First-principles data

| crystal | space group | case | functional | result |
|---|---|---|---|---|
| Nb2MoCrN4 | C2/m | neutral N interstitial, 32-atom cell | HSE06 | density of states within about 0.4 eV of the Fermi energy 0.094 states/eV per atom; spin polarization around the Fermi energy -4.47 %; cell spin magnetic moment 0.160 Bohr magnetons; largest local spin magnetic moment μ_spin 2.481 Bohr magnetons |
| RaScF5 | Cmcm | - | r²SCAN | ΔH_f -4.19 eV/atom |